formula & space group & theory & remark & result \\
\hline
Fe1 Mn2 Ni4 Pt1 & Pmm2 & DFT-PBE & another spin order may be lower & net moment per formula unit 10.31 μB \\
Ni1 P1 Ta1 & Pnma & DFT-r2SCAN & - & total magnetic moment 0.00 μB per formula unit \\
Na1 O6 V1 W1 & P2$_1$/m & DFT-r2SCAN & - & total magnetic moment 0.00 μB per formula unit \\
N1 Rh2 Ta4 & Fd$\bar{3}$m & DFT-r2SCAN & - & total magnetic moment 1.58 μB per formula unit \\
CuAl2O4 & Fd-3m & SCAN & in its own antiferromagnetic order & magnetic moment per formula unit 0.00 μB \\
La1 O1 Sb1 Zn1 & P4/nmm & r²SCAN+rVV10 & - & total magnetic moment 0.00 μB per formula unit \\
Au1 Fe3 N1 & Pm$\bar{3}$m & DFT-r2SCAN & - & magnetic moment 8.14 μB/formula unit \\
Mn2Fe & P-62m & DFT-r2SCAN & - & net magnetisation per formula unit 10.11 μ_B \\
Ag2 S1 Se2 Sn1 & Cmc2$_1$ & HSE06+D3 & - & magnetic moment 0.00 μB per formula unit \\
AuVCl6 & P21/c & r²SCAN+U+rVV10 & - & magnetic moment per formula unit 0.00 μB \\
SrSmCrRuO6 & P21 & DFT-r2SCAN & 4f moments left out & magnetic moment per formula unit 0.00 μB \\
B4 Ga2 O11 Sr2 & P$\bar{1}$ & DFT-r2SCAN & - & total magnetic moment 0.00 μB/formula unit \\